First-principles data

Calculations on the (100) surface of C2N2 in Pbca (atoms: as cut, against: Si) with HSE06, as a correction to r2SCAN+rVV10 yield an E_vac − E_VBM (HSE06) of 10.53 eV and a surface electron affinity (EA) from the HSE06 hybrid functional of 4.61 eV.

With HSE06, as a correction to r2SCAN+rVV10, we obtain for the (001) surface of yttrium oxytelluride in No. 139 an E_vac − E_VBM (HSE06) of 6.35 eV and a surface hybrid-functional (HSE06) electron affinity at the most stable facet of 4.69 eV.